When Ca3Al2Ge3 [Pnma] is calculated with DFT-r2SCAN, the formation energy is -0.63 eV per atom. When Zr3Se [Pnma] is calculated with DFT-r2SCAN, the colour CIELAB (L*) is 79, the colour CIELAB (a*) is 1, the colour CIELAB (b*) is 0.00 and the colour CIELAB (C*) is 1. We ran DFT-HSE06 on the hydrogen-vacancy pair (H_i–V_Al) in cubic AlAs (remark: v_Al–H_i can rearrange into a lower defect) and found that its transition level above valence band (+1/0) is 0.16 eV, its transition level below conduction band (+1/0) is 1.93 eV, its transition level above valence band (0/-1) is 0.67 eV, its transition level below conduction band (0/-1) is 1.42 eV, its transition level above valence band (-1/-2) is 1.03 eV and its transition level below conduction band (-1/-2) is 1.06 eV. When La8Ir2Pt3 [C2/m] is calculated with DFT-r2SCAN, the elastic constant (C44) is 14.1 GPa, the elastic constant (C55) is 16.3 GPa, the elastic constant (C66) is 19.5 GPa, the elastic constant (C15) is 1.4 GPa, the elastic constant (C25) is 1.8 GPa and the elastic constant (C35) is 1.6 GPa. We ran DFT-r2SCAN on tetragonal Ti3Pd5 [P4/mmm] and found that its mean interband ε2 from 800 to 2500 nm is 25. When triclinic Eu4NiTi3O12 [P-1] is calculated with DFT-HSE06, the theoretical band gap is 0.14 eV. When holes in skutterudite CoAs3 [Im-3] is calculated with HSE06 + spin-orbit coupling, the Seebeck coefficient at 300 K (doping 1e+18 per cm³) is 228 μV/K, the Seebeck coefficient at 300 K (doping 1e+19 per cm³) is 83 μV/K and the Seebeck coefficient at 300 K (doping 1e+20 per cm³) is 25 μV/K. We ran DFT-HSE06 on Pb substituting for Ca in Ca2SnO4 [Pbam] (1 in 8) and found that its lattice constant a is 5.796 Å, its lattice constant b is 9.844 Å, its lattice constant c is 3.269 Å, its mean distance from the doped site to its 7 nearest neighbours is 2.559 Å and its change in volume per atom is 2.381 %. When Ba3Sr2Ag3 [Cmcm] is calculated with DFT-r2SCAN, the mean Bader basin volume (Ba) is 39.5 Å³, the mean Bader basin volume (Sr) is 28.0 Å³ and the mean Bader basin volume (Ag) is 48.7 Å³. We ran DFT-HSE06 on tetragonal RbK4CuO2Se [P4/mmm] and found that its theoretical least direct gap is 2.65 eV and its theoretical band gap with spin-orbit coupling is 2.57 eV. We ran DFT (LDA) on the (100) surface of YZnGa3 [I4mm] (6.2 Å film) (remark: doubtful) and found that its density of states within about 0.2 eV of the Fermi level is 0.600 states/eV per atom. When tetragonal CaNiN [P42/mmc] is calculated with DFT-HSE06, the density of states within about 0.4 eV of the Fermi level is 0.366 states/eV per atom. When orthorhombic PdAuGa3 [Immm] is calculated with DFT-r2SCAN, the resistivity times mean free path along worst axis is 18.0 ×10⁻¹⁶ Ω m². We ran DFT-r2SCAN on monoclinic K2La4Cu4S9 [C2/m] and found that its theoretical band gap is 1.09 eV. When BaHCl [P4/nmm] is calculated with DFT-PBEsol, the highest zone-centre vibration of the computed cell is 888.8 cm⁻¹. When NiHfCl6 [P-31c] is calculated with r2SCAN+U+rVV10, the vibrational free energy (50 K) is 33 meV/atom, the vibrational free energy (100 K) is 29 meV/atom, the vibrational free energy (200 K) is 9 meV/atom, the vibrational free energy (298 K) is -20 meV/atom, the vibrational free energy (600 K) is -154 meV/atom and the vibrational free energy (1000 K) is -391 meV/atom. We ran r2SCAN+U on monoclinic RbWO(P2O7) [P21/c] and found that its volume is 15.0 Å³ per atom. We ran SevenNet-l3i5 (machine-learned potential) on trigonal ScInPbI6 [P312] and found that its lowest optical phonon at the zone centre (negative if imaginary) is 14.60 cm⁻¹. We ran DD-RSH-CAM with spin-orbit coupling on orthorhombic CdSiAsP [I212121] and found that its theoretical excess of the least direct gap over the band gap by DD-RSH-CAM is 0.00 eV. We ran DFT-r2SCAN on La2NiRu [P21/m] and found that its reflectance (450 nm) is 58 %, its reflectance (550 nm) is 61 %, its reflectance (633 nm) is 62 % and its reflectance (650 nm) is 62 %. When a sulfur-for-phosphorus substitution in monoclinic CdP4 [P21/c] (site multiplicity 4, Wyckoff letter e, coordinates 0.26 0.21 0.75) is calculated with r2SCAN with HSE06 band edges (remark: further charges may be stable), the transition level above valence band (+1/-1) is 0.65 eV and the transition level below conduction band (+1/-1) is 0.38 eV. We ran DFT-PBEsol on tetragonal Ba3Sc2Cr2As2O5 [I4/mmm] and found that its plasma energy (carriers by spin, each) is 1.2 eV, its states at Fermi level (carriers by spin, each) is 0.25 per eV per atom, its electron phonon coupling lambda (carriers by spin, each) is 1.19 and its transport electron phonon coupling (carriers by spin, each) is 1.12. We ran DFT-r2SCAN on orthorhombic Ba2Ge3 [Imm2] and found that its states at the Fermi level is 0.45 per eV per atom. When inverse perovskite Sr3PbO is calculated with DFT-HSE06, the theoretical band gap is 0.15 eV. We ran DFT-r2SCAN on cubic Ba4Sb6O19 [I23] and found that its bulk over shear modulus is 1.76, its longitudinal sound speed is 5.47 km/s, its transverse sound speed is 3.11 km/s, its mean sound speed is 3.46 km/s, its Debye temperature is 417 K and its minimum lattice thermal conductivity is 1.1 W/(m K). We ran PET-MAD-S 1.6 (machine-learned potential) on Ti6Ga2BC [Fm-3m] and found that its bulk modulus is 144 GPa. When hexagonal BaAl(BO3)F2 [P63/m] is calculated with DFT-r2SCAN, the field gradient Vzz (O) is 6.52 ×10²¹ V/m², the field gradient's asymmetry (O) is 0.29, the quadrupole coupling size (O) is 4.04 MHz, the highest NQR line (O) is 1.19 MHz, the field gradient Vzz (F) is 4.64 ×10²¹ V/m² and the field gradient's asymmetry (F) is 0.00. When interstitial O in Mg2B2O5 [P-1] is calculated with DFT-HSE06, the transition level above valence band (+1/0) is 0.46 eV, the transition level below conduction band (+1/0) is 6.72 eV, the transition level above valence band (0/-2) is 2.35 eV and the transition level below conduction band (0/-2) is 4.82 eV. When MgHgZnS3 [P3m1] is calculated with DFT-PBEsol, the hole mass (harmonic mean over directions) is 0.378 m_e, the shear modulus (Hill average) is 19.82 GPa, the Young's modulus (Hill average) is 53.88 GPa, the elastic constant C11 is 90.16 GPa and the elastic constant C12 is 50.93 GPa. We ran r2SCAN+rVV10 on tetragonal WOCl4 [I4] and found that its spontaneous polarisation is 27.1 μC/cm², its switching barrier upper bound is 17.6 meV/atom, its polar well depth upper bound is 17.6 meV/atom, its ideal switching field upper bound is 7.3 MV/cm and its non-polar reference's energy above the crystal is 17.6 meV/atom. We ran DFT-r2SCAN on cubic Ba2AgTeO6 [Fm-3m] and found that its unscreened plasma energy of free electrons is 2.74 eV, its lowest plasmon is 1.19 eV, its width of clear window above plasmon is 0.00 eV, its plasmonic quality −ε1/ε2 at 633 nm is 0.30, its sunlight absorbed by an opaque piece is 73 % and its daylight through a 10 nm film is 93 %. We ran r2SCAN+rVV10 on P-1 In4Sn3O12(100) on C2/m AlNbO4(110) and found that its work of separation is 1.40 J/m², its shortest distance across is 1.87 Å and its interface dipole is -0.498 eV.